DFT results

Task: estimate the PBEsol+DMFT at 600 K result for NiCs₃O₄ in P2₁/m (double counting: following, kelvin: 600).
Answer: magnetic-ion character at the poorer band edge in DMFT, set to 0 if gapless or if a wide band determines the gap 0.0 %

Task: estimate the Boltzmann equation in r2SCAN result for CdSnF6 in R-3.
Answer: off-diagonal fraction κ_OD/κ_L at 300 K (BTE, r2SCAN) 13 %, avg. lattice thermal conductivity (LTC) at 300 K with the r2SCAN meta-GGA 2.44 W/(m K), lattice thermal conductivity anisotropy ratio κ_max/κ_min at 300 K (BTE, r2SCAN) 1.37, worst-direction phonon thermal conductivity k_ph at 300 K (Boltzmann transport, r2SCAN) 2.17 W/(m K) and average relative linewidth ⟨Γ/ω⟩ at 300 K from the r2SCAN phonon Boltzmann equation 5.1 %

Q: What does DFT-r2SCAN give for potassium niobate in C2/m?
A: The density ρ is 3.79 g/cm3, the E_hull (compound itself excluded from the hull) is 45 meV/atom and the E_coh is 5.89 eV atom⁻¹.
In experiments on KNbO3 (orthorhombic, Amm2), the density is 4.621 g/cm³ (single crystal).

Q: What does r2SCAN with the coupling to phonons give for Ir₃SmB₂ in P6/mmm?
A: The Sommerfeld constant γ from r2SCAN is 7.72 mJ/(mol K²).

Q: What does DFT-r2SCAN give for MgCs₂Br₄ in Fd3̄m?
A: The density ρ is 3.32 g/cm3, the E_hull (compound itself excluded from the hull) is 95 meV/atom and the E_coh is 3.04 eV atom⁻¹.

Q: What does r2SCANh give for sodium bismuth titanate in R3?
A: The net spin moment is 0.00 Bohr magnetons per atom.

Q: What does DFT-PBE give for IrOsYB₂ in F222?
A: The bulk modulus B is 197 GPa.

Q: What does DFT-PBEsol give for TaTi₂C₃ in P3̄m1?
A: The density ρ is 8.426 g/cm3, the avg. NN distance r_NN is 2.168 Å, the unit-cell edge length a is 3.080 Å, the c-axis lattice parameter is 7.503 Å and the mean Ti-site bond distance (CN = 6) is 2.165 Å.